Calculated properties

optB88-vdW gives Ca₂Cu (Pnma) a volume of the conventional unit cell (Z = 4) of 352.3 Å³.
PET-OMat-S (machine-learned potential) gives Ru₂PdNi₂Si₁₀ (R3m) a volume of the conventional unit cell (hexagonal axes, Z = 3) of 660.6 Å³.
SevenNet-0 (machine-learned potential) predicts that TeSe (P6₃mc) (remark: doubtful: it relaxed to a cell whose proportions differ from the given one's by over 8%) has a volume of the conventional unit cell (4 atoms) of 173.3 Å³.
HSE predicts that Sr₂MgF₆ (I4/mmm) has a volume of the conventional unit cell of 243.7 Å³, a number of atoms in the cell of 18 and a volume per atom of 13.54 Å³.
SevenNet-0 (machine-learned potential) predicts that LaSc₂LuO₆ (R32) has a volume of the conventional unit cell (hexagonal axes) of 391.7 Å³ and a number of formula units Z of 3.
PBE+D3(BJ) predicts that Sn₂CS₂ (I4/mmm) has a volume of the conventional unit cell of 177.8 Å³ and a number of formula units Z of 2.
rVV10 gives 2H-vanadium(IV) telluride a volume of the conventional unit cell of 159.8 Å³ and a number of formula units Z of 2.
r²SCAN predicts that Sn₃Se₂Te (P-3m1) has a volume of the conventional unit cell of 173.3 Å³ and a number of formula units Z of 1.
GGA-PBEsol predicts that Ni₂SO (P4/mmm) (remark: doubtful) has a volume of the conventional unit cell (4 atoms) of 42.93 Å³ and a volume per atom of 10.73 Å³.
GGA-PBEsol gives LuAuAl₂ (P4/mmm) a volume of the conventional unit cell (4 atoms) of 72.24 Å³.
PET-OMAD-S (machine-learned potential) predicts that ScAlB₄ (Pmmm) has a volume of the conventional unit cell (Z = 1) of 54.40 Å³.
DFT-LDA gives Pb3Ge5 (Amm2) a volume of the conventional unit cell of 437.2 Å³ and a number of atoms in the cell of 16.
HSE gives chalcopyrite lithium indium ditelluride a volume of the conventional unit cell of 530.1 Å³ and a number of formula units Z of 4.
r²SCAN predicts that MgAu8Zn2 (C2/m) has a volume of the conventional unit cell of 370.0 Å³, a number of formula units Z of 2 and a volume per atom of 16.82 Å³.
GGA-PBEsol predicts that CoCu₄Sn₇ (Cmm2) has a volume of the conventional unit cell (Z = 2) of 456.5 Å³.
vdW-DF-cx predicts that MgBe₂N₂ (P-3m1) has a volume of the conventional unit cell (5 atoms) of 38.35 Å³.
PET-OMAD-S (machine-learned potential) predicts that Si₅Ge₃Sn₂ (R3m) has a volume of the conventional unit cell (hexagonal axes) of 696.4 Å³, a number of formula units Z of 3 and a volume per atom of 23.21 Å³.
GGA-PBEsol predicts that wurtz-stannite Cu₂MnSiSe₄ has a volume of the conventional unit cell of 337.3 Å³ and a number of atoms in the cell of 16.
optPBE-vdW predicts that Al2BAs3 (Imm2) has a volume of the conventional unit cell (Z = 2) of 243.9 Å³.
SevenNet-0 (machine-learned potential) predicts that K₅NCl₂ (P4/mmm) has a volume of the conventional unit cell (Z = 1) of 321.5 Å³ and a volume per atom of 40.19 Å³.
MACE-MPA-0 (machine-learned potential) gives PtPdSi (P4/nmm) a volume of the conventional unit cell (Z = 2) of 89.03 Å³ and a volume per atom of 14.84 Å³.
r2SCANh gives BaHgS₂ (Pmc2₁) a volume of the conventional unit cell of 453.9 Å³ and a number of formula units Z of 4.
r2SCAN+rVV10 predicts that GeH₂ClI (Pna2₁) has a volume of the conventional unit cell of 935.2 Å³ and a number of atoms in the cell of 40.
r2SCAN+rVV10 predicts that Ba₂Ge₄Te₃Se₇ (Ima2) has a volume of the conventional unit cell of 1995 Å³ and a number of formula units Z of 4.